Computed values

crystal  symmetry  system  functional  remark  result
LiGd2MoO6  C2/m, #12  -  r2SCAN+U  -  E(VB) − E(VB−1) in the spin channel of the valence-band maximum 1.73 eV
NbRu2Zn  Fm-3m, #225  -  r²SCAN  -  density of states at the Fermi level 0.82 per eV per atom
KIrF6  R-3, #148  -  r2SCAN shifted to the HSE06 gap  -  index of refraction at 589 nm for light polarized perpendicular to the c-axis 1.09; index of refraction for c-polarized light (589 nm) 1.19
CoSc2HfO6  Ibca, #73  -  r2SCAN+U  the magnetic order is undecided  magnetic moment 0.00 Bohr magnetons per atom
Ge2TeS  P21/m, #11  (10-1) surface plane, terminated by Ge over S, from the bulk band edges  r²SCAN  -  VBM depth below vacuum 4.43 eV
TlSbS2  P-1, #2  -  HSE06  -  calculated energy gap 1.86 eV
Cs2RbMgH5  Immm, #71  -  HSE06  -  calculated energy gap 3.09 eV
La2PdPtSn4  Amm2  -  r²SCAN  -  5d-projected local density of states at the Fermi level per eV per lanthanum atom 0.58; 4f-projected local density of states at the Fermi level per eV per lanthanum atom 0.10; 4d-projected local density of states at the Fermi level per eV per palladium atom 0.25; 5d-projected local density of states at the Fermi level per eV per platinum atom 0.21; 5s-projected local density of states at the Fermi level per eV per tin atom 0.057; 5p-projected local density of states at the Fermi level per eV per tin atom 0.27